First-principles data

We ran r²SCAN on IrSn3Ge (space group C2/m) and found that its Ir 5d PDOS at E_F (states/eV/Ir atom) is 0.21, its Sn 5s PDOS at E_F (states/eV/Sn atom) is 0.061, its Sn 5p PDOS at E_F (states/eV/Sn atom) is 0.19, its Ge 4s PDOS at E_F (states/eV/Ge atom) is 0.067 and its Ge 4p PDOS at E_F (states/eV/Ge atom) is 0.23. We ran r²SCAN on TaRu3Ga2 (space group P4/mmm) and found that its Ta 5d PDOS at E_F (states/eV/Ta atom) is 0.18, its Ru 4d PDOS at E_F (states/eV/Ru atom) is 0.40, its Ga 4s PDOS at E_F (states/eV/Ga atom) is 0.007 and its Ga 4p PDOS at E_F (states/eV/Ga atom) is 0.094. We ran r²SCAN on LaCoHf2N4 (space group Cmcm) and found that its La 5d PDOS at E_F (states/eV/La atom) is 0.17, its La 4f PDOS at E_F (states/eV/La atom) is 0.063, its Co 3d PDOS at E_F (states/eV/Co atom) is 0.83, its Hf 5d PDOS at E_F (states/eV/Hf atom) is 0.19 and its N 2p PDOS at E_F (states/eV/N atom) is 0.077. We ran r²SCAN on Ba₃Pd₄P₄ (space group #12) and found that its Ba 5d PDOS at E_F (states/eV/Ba atom) is 0.35, its Pd 4d PDOS at E_F (states/eV/Pd atom) is 0.44 and its P 3p PDOS at E_F (states/eV/P atom) is 0.56.